Computed values

compound  symmetry  method  rubidium 4p occupation number per atom  mean energy of the filled rubidium 4p states measured from the valence band edge [eV]  zinc 3d occupation number per atom  mean energy of the filled zinc 3d states measured from the valence band edge [eV]  boron 2p occupation number per atom  mean energy of the filled boron 2p states measured from the valence band edge [eV]
RbZn2(BO3)Br2  No. 155  r2SCAN  6.0  -8.92  10  -4.17  1.0  -4.38